We ran r²SCAN on Ti8C2N (C2/m) and found that its Fermi-level density of states is 0.66 per eV per atom. We ran r²SCAN on Cu3SiSe4 (I-42m) (remark: metallic, and in good metals electrons carry most of the heat) and found that its carrier thermal conductivity at 300 K according to the Wiedemann–Franz law is 17 W/(m·K), its Pugh ratio (K/G) is 2.80, its vl is 4.52 km s⁻¹, its vt is 2.22 km s⁻¹, its mean acoustic wave velocity is 2.50 km s⁻¹, its Debye temperature θD is 272 K and its minimum lattice thermal conductivity κ_min is 0.67 W/(m·K). We ran r²SCAN with HSE06 band edges on Mg(Li) in Li4InAsO6 (C2) (Wyckoff position 2b at (0, 0.82, 0.5), most favourable chemical potential limit for the defect) and found that its defect formation enthalpy with the Fermi energy at midgap is -0.21 eV. We ran r²SCAN+rVV10 on LiSrCuGeSe4 (I-4) and found that its crystal density is 4.83 g cm⁻³, its decomposition energy (negative if stable) is 26 meV/atom and its energy of cohesion is 3.86 eV atom⁻¹. We ran HSEsol on the (001) surface of Pd13Sn2 (P-1) (15.4 Å thick) and found that its E_vac − EF is 4.9 eV. We ran HSE on Ca3(SeO3)2Cl2 (C2) and found that its calculated VBM–CBM gap is 5.5 eV. When CaCuF4 (I4/mcm) (temp. 600 K) is calculated with r²SCAN, the median MFP of heat-carrying phonons is 12 nm, the median group velocity vg of the heat carriers is 2.9 km s⁻¹ and the thermal-conductivity-weighted median phonon lifetime is 3.7 ps. When FeTi6S12 (C2/m) is calculated with r²SCAN, the stiffness matrix element C44 is 58.0 GPa, the stiffness matrix element C55 is 40.9 GPa, the stiffness matrix element C66 is 31.2 GPa, the stiffness matrix element C15 is -10.5 GPa, the stiffness matrix element C25 is -0.4 GPa and the stiffness matrix element C35 is -26.7 GPa.